Calculated properties

r2SCAN+DMFT at 600 K with a fixed double counting, paramagnetic gives phi-Mn3Al10 (double counting: fixed, bands: r2scan, kelvin: 600) a paramagnetic DMFT band gap of 0.0 eV, a largest PM-state long-lived site magnetic moment along one axis calculated with DMFT of 0.87 μ_B and a largest instantaneous local magnetic moment along one axis from DMFT of 2.06 μ_B.
r2SCAN+DMFT at 600 K with a fixed double counting, paramagnetic predicts that Mo2FeAl8 (C2/m) (double counting: fixed, bands: r2scan, kelvin: 600) has a paramagnetic DMFT band gap of 0.0 eV, a largest PM-state long-lived site magnetic moment along one axis calculated with DMFT of 1.19 μ_B and a largest instantaneous local magnetic moment along one axis from DMFT of 1.90 μ_B.
PBEsol+DMFT at 600 K with a fixed double counting, paramagnetic predicts that FePd2ZnP (P4/nmm) (double counting: fixed, bands: pbesol, kelvin: 600) has a paramagnetic DMFT band gap of 0.0 eV, a ratio of the DMFT effective mass to the band mass of 1.59, a Sommerfeld constant per formula unit calculated within DMFT of 8.8 mJ/(mol K²), a largest PM-state long-lived site magnetic moment along one axis calculated with DMFT of 0.67 μ_B and a largest instantaneous local magnetic moment along one axis from DMFT of 1.90 μ_B.
r2SCAN+DMFT at 600 K with a fixed double counting, paramagnetic predicts that La2Fe3Ga9 (Cmcm) (double counting: fixed, bands: r2scan, kelvin: 600) has a paramagnetic DMFT band gap of 0.0 eV, a largest PM-state long-lived site magnetic moment along one axis calculated with DMFT of 1.30 μ_B and a largest instantaneous local magnetic moment along one axis from DMFT of 2.09 μ_B.
r2SCAN+DMFT at 600 K with a fixed double counting, paramagnetic predicts that FePd2Be3 (P4/mmm) (double counting: fixed, bands: r2scan, kelvin: 600) has a paramagnetic DMFT band gap of 0.0 eV, a largest PM-state long-lived site magnetic moment along one axis calculated with DMFT of 0.59 μ_B and a largest instantaneous local magnetic moment along one axis from DMFT of 1.64 μ_B.
r2SCAN+DMFT at 600 K, paramagnetic gives Sr4ScV3O12 (Im-3m) (double counting: following, bands: r2scan, kelvin: 600) a paramagnetic DMFT band gap of 0.0 eV, a largest PM-state long-lived site magnetic moment along one axis calculated with DMFT of 0.53 μ_B and a largest instantaneous local magnetic moment along one axis from DMFT of 1.49 μ_B.
r2SCAN+DMFT at 600 K with a fixed double counting, paramagnetic predicts that La4NiTi2N7 (P42/mmc) (double counting: fixed, bands: r2scan, kelvin: 600) has a paramagnetic DMFT band gap of 0.0 eV, a largest PM-state long-lived site magnetic moment along one axis calculated with DMFT of 0.40 μ_B and a largest instantaneous local magnetic moment along one axis from DMFT of 1.08 μ_B.
PBEsol+DMFT at 600 K with a fixed double counting, paramagnetic predicts that Li6Nb4Mn5H30 (I-4) (double counting: fixed, bands: pbesol, kelvin: 600) has a paramagnetic DMFT band gap of 0.0 eV, a ratio of the DMFT effective mass to the band mass of 1.14, a Sommerfeld constant per formula unit calculated within DMFT of 12.1 mJ/(mol K²), a long-time μ_loc (DMFT) of 0.12 μ_B and a largest instantaneous local magnetic moment along one axis from DMFT of 1.70 μ_B.
r2SCAN+DMFT at 600 K with a fixed double counting, paramagnetic predicts that MnCoGa (P-3m1) (double counting: fixed, kelvin: 600) has a paramagnetic DMFT band gap of 0.0 eV, a largest PM-state long-lived site magnetic moment along one axis calculated with DMFT of 3.30 μ_B and a largest instantaneous local magnetic moment along one axis from DMFT of 3.51 μ_B.
r2SCAN+DMFT at 600 K with a fixed double counting, paramagnetic predicts that Fe6PdCuAl8 (P4/mmm) has a paramagnetic DMFT band gap of 0.0 eV, a largest instantaneous local magnetic moment along one axis from DMFT of 2.09 μ_B and a largest PM-state long-lived site magnetic moment along one axis calculated with DMFT of 1.49 μ_B.
PBEsol+DMFT at 600 K with a fixed double counting, paramagnetic gives Pd2Te (Pnma) a paramagnetic DMFT band gap of 0.0 eV, a ratio of the DMFT effective mass to the band mass of 1.00, a Sommerfeld constant per formula unit calculated within DMFT of 3.9 mJ/(mol K²), a largest instantaneous local magnetic moment along one axis from DMFT of 0.70 μ_B and a largest PM-state long-lived site magnetic moment along one axis calculated with DMFT of 0.00 μ_B.
PBEsol+DMFT at 600 K with J = 0.4 eV, paramagnetic predicts that SrTcO3 (Pm-3m) (j: 0.4, double counting: following, bands: pbesol, kelvin: 600) has a paramagnetic DMFT band gap of 0.0 eV, a largest PM-state long-lived site magnetic moment along one axis calculated with DMFT of 1.27 μ_B and a largest instantaneous local magnetic moment along one axis from DMFT of 2.02 μ_B.
PBEsol+DMFT at 600 K with a fixed double counting, paramagnetic gives YFeAl (Pnma) (double counting: fixed, bands: pbesol, kelvin: 600) a paramagnetic DMFT band gap of 0.0 eV, a ratio of the DMFT effective mass to the band mass of 2.39, a Sommerfeld constant per formula unit calculated within DMFT of 19.4 mJ/(mol K²), a largest PM-state long-lived site magnetic moment along one axis calculated with DMFT of 1.43 μ_B and a largest instantaneous local magnetic moment along one axis from DMFT of 2.16 μ_B.
r2SCAN+DMFT at 600 K with a fixed double counting, paramagnetic predicts that Ta4Mn5CoAl2 (C2/m) (double counting: fixed, kelvin: 600) has a paramagnetic DMFT band gap of 0.0 eV and a largest instantaneous local magnetic moment along one axis from DMFT of 2.33 μ_B.
r2SCAN+DMFT at 600 K with a fixed double counting, paramagnetic predicts that Mn2HgCd (Fm-3m) (double counting: fixed, bands: r2scan, kelvin: 600) has a paramagnetic DMFT band gap of 0.0 eV, a largest PM-state long-lived site magnetic moment along one axis calculated with DMFT of 3.55 μ_B and a largest instantaneous local magnetic moment along one axis from DMFT of 3.66 μ_B.
PBEsol+DMFT at 600 K with J = 1 eV and a fixed double counting, paramagnetic predicts that NbFeB (P-62m) (j: 1.0, double counting: fixed, bands: pbesol, kelvin: 600) has a paramagnetic DMFT band gap of 0.0 eV, a ratio of the DMFT effective mass to the band mass of 1.93, a Sommerfeld constant per formula unit calculated within DMFT of 8.3 mJ/(mol K²), a largest PM-state long-lived site magnetic moment along one axis calculated with DMFT of 0.72 μ_B and a largest instantaneous local magnetic moment along one axis from DMFT of 1.925 μ_B.
PBEsol+DMFT at 600 K with a fixed double counting, paramagnetic predicts that NiPtGe2 (P21/m) has a paramagnetic DMFT band gap of 0.0 eV, a ratio of the DMFT effective mass to the band mass of 1.14, a Sommerfeld constant per formula unit calculated within DMFT of 4.0 mJ/(mol K²), a largest instantaneous local magnetic moment along one axis from DMFT of 0.98 μ_B and a largest PM-state long-lived site magnetic moment along one axis calculated with DMFT of 0.07 μ_B.
PBEsol+DMFT at 600 K with a fixed double counting, paramagnetic predicts that V2MnCo3Si2 (Pn-3m) (double counting: fixed, bands: pbesol, kelvin: 600) has a paramagnetic DMFT band gap of 0.0 eV, a ratio of the DMFT effective mass to the band mass of 1.67, a Sommerfeld constant per formula unit calculated within DMFT of 47.9 mJ/(mol K²), a largest PM-state long-lived site magnetic moment along one axis calculated with DMFT of 0.46 μ_B and a largest instantaneous local magnetic moment along one axis from DMFT of 1.83 μ_B.
PBEsol+DMFT at 600 K with a fixed double counting, paramagnetic gives spinel MnCr2S4 (Fd-3m) a paramagnetic DMFT band gap of 1.1 eV, a largest instantaneous local magnetic moment along one axis from DMFT of 4.49 μ_B and a long-time μ_loc (DMFT) of 4.43 μ_B.
r2SCAN+DMFT at 600 K with a fixed double counting, paramagnetic predicts that Mn3CoSi4 (R3) has a paramagnetic DMFT band gap of 0.0 eV, a largest instantaneous local magnetic moment along one axis from DMFT of 1.86 μ_B and a long-time μ_loc (DMFT) of 0.45 μ_B.
PBEsol+DMFT at 600 K, paramagnetic predicts that SrCuO3 (Pm-3m) (double counting: following, bands: pbesol, kelvin: 600) has a paramagnetic DMFT band gap of 0.0 eV, a ratio of the DMFT effective mass to the band mass of 1.06, a Sommerfeld constant per formula unit calculated within DMFT of 2.6 mJ/(mol K²), a largest PM-state long-lived site magnetic moment along one axis calculated with DMFT of 0.05 μ_B and a largest instantaneous local magnetic moment along one axis from DMFT of 0.90 μ_B.
PBEsol+DMFT at 600 K with U = 5 eV and a fixed double counting, paramagnetic gives NiPd3Cu2 (P-3m1) (u: 5.0, double counting: fixed, bands: pbesol, kelvin: 600) a paramagnetic DMFT band gap of 0.0 eV, a largest PM-state long-lived site magnetic moment along one axis calculated with DMFT of 0.72 μ_B and a largest instantaneous local magnetic moment along one axis from DMFT of 1.09 μ_B.
PBEsol+DMFT at 600 K with a fixed double counting, paramagnetic predicts that Zr3VO (Pm-3m) has a paramagnetic DMFT band gap of 0.0 eV, a ratio of the DMFT effective mass to the band mass of 1.54, a Sommerfeld constant per formula unit calculated within DMFT of 12.9 mJ/(mol K²), a DMFT local moment μ_loc (instantaneous) of 2.24 μ_B and a long-time μ_loc (DMFT) of 1.03 μ_B.
PBEsol+DMFT at 600 K with a fixed double counting, paramagnetic predicts that La4Pd3Pb4 (R3) has a paramagnetic DMFT band gap of 0.0 eV, a ratio of the DMFT effective mass to the band mass of 1.00, a Sommerfeld constant per formula unit calculated within DMFT of 19.0 mJ/(mol K²), a largest instantaneous local magnetic moment along one axis from DMFT of 0.72 μ_B and a largest PM-state long-lived site magnetic moment along one axis calculated with DMFT of 0.00 μ_B.